Simulation summary

orthorhombic Nb2VS4 (space group Pnnm), (010) slab by learned potential, on a structure that it relaxed and DFT didn't → adsorption energy of H by a learned potential, on a structure that it relaxed and DFT didn't -0.26 eV, adsorption energy of N by a learned potential, on a structure that it relaxed and DFT didn't -0.33 eV, adsorption energy of H less that of N by a learned potential, on a structure that it relaxed and DFT didn't 0.07 eV